Simulation summary

Tl(OH)F2·H2O (space group Cm, No. 8) / r²SCAN+rVV10 / cell volume V (16 atoms) 148.6 Å³
BaSr3H6N2Se12 (space group P-6, No. 174) / GGA-PBE / cell volume V 554.3 Å³ / number of formula units Z 1
Zr2W3TiC6 (space group P4mm) / SG4 / cell volume V (Z = 1) 130.7 Å³
Ba2N (space group R-3m) / r²SCAN+D3 / cell volume V (hexagonal axes) 312.9 Å³ / number of atoms in the cell 9
ScPt2Zn (space group I4/mmm, No. 139) / vdW-DF3-opt1 / cell volume V (8 atoms) 123.5 Å³ / volume per atom 15.44 Å³
LaBe3N3 (space group Pm-3n, No. 223) / r2SCAN meta-GGA / cell volume V (Z = 2) 126.6 Å³
Pt8CuAg3 (space group P-4m2, No. 115) / EAM (force field) / cell volume V 187.6 Å³ / number of atoms in the cell 12 / volume per atom 15.63 Å³
Al5As3Se2S (space group Pmm2, No. 25) / HSE06 hybrid DFT / cell volume V 261.9 Å³ / number of formula units Z 1 / volume per atom 23.81 Å³
Mg3NTe2 (space group I4/mmm) / r²SCAN+rVV10 / cell volume V (Z = 4) 499.7 Å³
LaMnAl3 (space group Pm-3m) / r2SCAN meta-GGA / cell volume V (Z = 1) 101.1 Å³
rock-salt LaTe (space group Fm-3m, No. 225) / BLYP / cell volume V (8 atoms) 290.8 Å³
Dy4Te3S4 (space group C2/m, No. 12) / r²SCAN+rVV10 / cell volume V (22 atoms) 599.5 Å³
MnNi12Ga3 (space group P4/mmm, No. 123) / r2SCAN meta-GGA / cell volume V (16 atoms) 177.8 Å³ / volume per atom 11.11 Å³
Y2CoTiO6 (space group Fm-3m, No. 225) / GGA-PBEsol / cell volume V (40 atoms) 427.1 Å³
AlMoO4 (space group C2/m) / r²SCAN+U / cell volume V 277.4 Å³ / number of formula units Z 4 / volume per atom 11.56 Å³
Cu3ZnS4 (space group P3m1, No. 156) / MACE-MPA-0 (machine-learned potential) / cell volume V 148.6 Å³ / number of atoms in the cell 8 / volume per atom 18.58 Å³
LiTlPuBr6 (space group P-31c, No. 163) / r²SCAN+rVV10 / cell volume V (18 atoms) 606.4 Å³
Rb2Mg7Mo12O32 (space group R-3m, No. 166) / r2SCAN meta-GGA / cell volume V (hexagonal axes) 1911 Å³ / number of atoms in the cell 159
SiO2 (space group P6_322, No. 182) / rigid-ion Morse (force field) (remark: doubtful) / cell volume V (12 atoms) 204.1 Å³
Pd8Zn2Sb (space group C2/m, No. 12) / r2SCAN meta-GGA / cell volume V (22 atoms) 332.9 Å³
RbScO2 (space group P63/mmc) / SCAN / cell volume V 116.9 Å³ / number of formula units Z 2
LuWO4 (space group I41/a) / PET-MAD-S 1.6 (machine-learned potential) / cell volume V (24 atoms) 287.9 Å³ / volume per atom 12.00 Å³
zinc-blende InAs (space group F-43m, No. 216) / r²SCAN+rVV10 / cell volume V (8 atoms) 225.0 Å³
Cd2PI (space group R-3m, No. 166) / GGA-PBE / cell volume V (hexagonal axes, Z = 3) 315.7 Å³
Ti2Sn (space group P6_3/mmc, No. 194) / GGA-PBE / cell volume V 110.5 Å³ / number of atoms in the cell 6 / volume per atom 18.41 Å³
GeCSi6 (space group Cm, No. 8) / MACE-MPA-0 (machine-learned potential) / cell volume V 285.9 Å³ / number of atoms in the cell 16
Ba2CoPtO6 (space group C2) / r²SCAN+U / cell volume V 575.6 Å³ / number of formula units Z 4
MgTiPt6 (space group P4/mmm, No. 123) / rev-vdW-DF2 / cell volume V (Z = 1) 122.0 Å³
Nb2Ti2GeSi (space group P4mm, No. 99) / r2SCAN meta-GGA / cell volume V 96.13 Å³ / number of atoms in the cell 6
fluorite TiO2 (space group Fm-3m) / Buckingham (force field) / cell volume V (12 atoms) 111.0 Å³
AlIn5N2As3Sb (space group P1, No. 1) / r2SCAN meta-GGA / cell volume V 280.1 Å³ / number of formula units Z 1 / volume per atom 23.34 Å³
Ag4TeO5 (space group P-1, No. 2) / r2SCAN meta-GGA / cell volume V 277.2 Å³ / number of atoms in the cell 20 / volume per atom 13.86 Å³